compound, symmetry, functional, result
TiNb3Mo, "Cm, monoclinic", r2SCAN, bulk modulus 176 GPa
magnesium arsenate, "P21/c, monoclinic", r2SCAN, percent change of axes for 1 percent of volume (a) 0.08; percent change of axes for 1 percent of volume (b) 0.41; percent change of axes for 1 percent of volume (c) 0.31